First-principles data

Au3InO6 [C2/m] / r2SCAN's bands fitted to HSE06's (with spin-orbit coupling) / band gap of the bands used, in HSE06 with spin-orbit coupling: 2.23 eV
rhombohedral ordered CaMg0.5Zn1.5 [R-3m] / BLYP / density of states within about 0.2 eV of the Fermi level: 0.686 states/eV per atom
tetragonal Sc3Cu2Al [P4/mmm], neutral antisite Al on the Cu sublattice (AlCu), supercell of 24 atoms / rev-vdW-DF2 / density of states within about 0.4 eV of the Fermi level: 0.765 states/eV per atom
tetragonal RbN3(001) covered by cubic Si(100) / r2SCAN+rVV10 with HSE06 band edges / valence offset (film less substrate): 1.82 eV / conduction offset (film less substrate): -2.62 eV
amorphous Zr-La-Ba-O (cation ratio Zr:La:Ba = 54:38:8) / r2SCAN+rVV10 (remark: a learned potential made the glass) / Cahill-Pohl minimum thermal conductivity at 300 K: 0.83 W/(m K) / Cahill-Pohl minimum thermal conductivity at high temperature: 0.92 W/(m K) / longitudinal speed of sound: 4.92 km/s / transverse speed of sound: 2.54 km/s
Cs5AuI4 [I4/mmm] / GGA-PBEsol / bulk modulus: 10 GPa
Ba2ZrS4 [P21/m] / r2SCAN+rVV10 / energy above hull: 100 meV/atom / cohesive energy: 5.40 eV/atom / density: 3.91 g/cm³
cubic ordered Ga0.75Al0.25P [P-43m], conduction-band electrons / PBEsol on HSE06 bands + spin-orbit coupling / drift mobility at 300 K: 270 cm²/(V s) / weighted mobility at 300 K: 420 cm²/(V s) / diffusion coefficient at 300 K: 7.0 cm²/s / momentum relaxation time at 300 K: 64 fs / acoustic branches share of resistance to nearest 5 percent: 30 / conductivity mass at 300 K: 0.41 m_e
triclinic Ni2Zn13 [P-1] / r2SCAN meta-GGA / mean Bader charge (Ni): -0.36 e / mean Bader charge (Zn): 0.06 e
(100) monoclinic CsSbF4 surface [C2], slab thickness = 15.1 Å / r2SCAN+D3(BJ)-ATM / surface energy: 0.2 J/m2
orthorhombic LiTi2N3 [Cmcm] / r2SCAN meta-GGA / calculated least direct gap: 0.14 eV
NbNi2Al [P4/mmm], (110) surface, 13.7 Å film / HSE06 hybrid DFT / density of states within about 0.2 eV of the Fermi level: 0.415 states/eV per atom